First-principles data

We ran PBEsol on YAu5Al2 [I4/mmm] and found that its mean density of states in a window of roughly ±0.2 eV centred on EF is 0.400 states/eV per atom.
When Cmc21 MoP2(010) on Fm-3m Rb2Se(111) is calculated with r²SCAN+rVV10 (remark: this method failed a lab check: work of separation), the work of separation per unit area is 0.36 J/m².
When MnVO4 [C2/m] is calculated with HSE06, the calculated energy band gap is 2.84 eV.
We ran r2SCAN on Sc5HfIn2 [Pbam] and found that its density of electronic states at εF is 0.69 per eV per atom.
When Pt3NiCuAl3 [R3] is calculated with r2SCAN, the cell parameter a is 6.760 Å and the lattice constant c is 8.388 Å.
When Ag2ZnIn [P4mm] is calculated with r2SCAN, the C_abs/V of a small sphere in water (400–700 nm) is 10 μm²/μm³ and the C_abs/V of a small sphere in water (700–1350 nm) is 2.6 μm²/μm³.
We ran r2SCAN on Ti3Nb3Au2 [R32] and found that its titanium electric field gradient (Vzz) is 0.82 ×10²¹ V/m², its ηQ(Ti) is 0.41, its magnitude of CQ(Ti) is 4.90 MHz, its Ti NQR frequency ν_NQR (highest line) is 1.03 MHz, its niobium electric field gradient (Vzz) is 12.0 ×10²¹ V/m² and its ηQ(Nb) is 0.04.
When thortveitite-type scandium pyrogermanate is calculated with HSE06, the magnetization M is 0.00 μB per atom.